Y3IrSi3 (space group C2/m); DFT (r2SCAN); elastic stiffness C44: 86.1 GPa; elastic stiffness C55: 60.7 GPa; elastic stiffness C66: 83.8 GPa; elastic stiffness C15: -6.4 GPa; elastic stiffness C25: -0.8 GPa; elastic stiffness C35: 3.9 GPa
TmZn3 (space group Pnma, no. 62); DFT (r2SCAN); elastic stiffness C11: 123 GPa; elastic stiffness C12: 61.6 GPa; elastic stiffness C13: 65.4 GPa; elastic stiffness C22: 158 GPa; elastic stiffness C23: 48.6 GPa; elastic stiffness C33: 145 GPa
SrAuCd (space group Pnma, no. 62); DFT (r2SCAN); elastic stiffness C44: 28.3 GPa; elastic stiffness C55: 16.7 GPa; elastic stiffness C66: 22.8 GPa
YMg4Ga2 (space group Cmmm, no. 65); DFT (r2SCAN); elastic stiffness C44: 35.9 GPa; elastic stiffness C55: 48.4 GPa; elastic stiffness C66: 36.0 GPa
Cu2Mg11O13 (space group C2/m, no. 12); DFT (r2SCAN); elastic stiffness C44: 137 GPa; elastic stiffness C55: 92.7 GPa; elastic stiffness C66: 141 GPa; elastic stiffness C15: -29.0 GPa; elastic stiffness C25: -1.9 GPa; elastic stiffness C35: -26.9 GPa
MnSiF6 (space group P21/c, no. 14); r2SCAN+U; elastic stiffness C11: 51.8 GPa; elastic stiffness C12: 28.2 GPa; elastic stiffness C13: -17.6 GPa; elastic stiffness C22: 71.7 GPa; elastic stiffness C23: -1.6 GPa; elastic stiffness C33: 120 GPa
ScCoPdGa (space group F-43m); DFT (r2SCAN); elastic stiffness C11: 189 GPa; elastic stiffness C12: 106 GPa; elastic stiffness C44: 78.2 GPa
Mg3Pd2Cu (space group Cmmm); DFT (r2SCAN); elastic stiffness C44: 59.7 GPa; elastic stiffness C55: 60.2 GPa; elastic stiffness C66: 8.8 GPa
Sc4Pt5Zn (space group P4/mmm, no. 123); DFT (r2SCAN); elastic stiffness C11: 190 GPa; elastic stiffness C12: 139 GPa; elastic stiffness C13: 134 GPa; elastic stiffness C33: 205 GPa; elastic stiffness C44: 56.5 GPa; elastic stiffness C66: 66.6 GPa
PtGe (space group P63/mmc, no. 194); DFT (r2SCAN); elastic stiffness C11: 210 GPa; elastic stiffness C12: 152 GPa; elastic stiffness C13: 109 GPa; elastic stiffness C33: 363 GPa; elastic stiffness C44: 57.5 GPa
Sr4LaMn5O13 (space group Pm, no. 6); r2SCAN+U and HSE06; elastic stiffness C11: 212 GPa; elastic stiffness C12: 88.9 GPa; elastic stiffness C13: 73.8 GPa; elastic stiffness C22: 283 GPa; elastic stiffness C23: 93.9 GPa; elastic stiffness C33: 219 GPa
Na2MnP2O7 (space group P-1, no. 2); r2SCAN+U; elastic stiffness C24: 7.7 GPa; elastic stiffness C25: -2.3 GPa; elastic stiffness C26: -12.7 GPa; elastic stiffness C34: -17.8 GPa; elastic stiffness C35: -3.9 GPa; elastic stiffness C36: 1.0 GPa